Computed values

Th3As4 (thorium arsenide) in I-43d, temperature: 600, bands: hse06, carriers: electrons, doping: 19 by perturbation theory (r2SCAN) -> clamped-ion permittivity ε∞ used for AMSET transport calculations 19.8
LaAsSe in Pnma, temperature: 600, bands: hse06, carriers: holes, doping: 19 by perturbation theory (r2SCAN) -> clamped-ion permittivity ε∞ used for AMSET transport calculations 11.2
ZnCu2GeTe4 in Pc, temperature: 600, bands: hse06, carriers: holes, doping: 19 by perturbation theory (r2SCAN) -> clamped-ion permittivity ε∞ used for AMSET transport calculations 13.3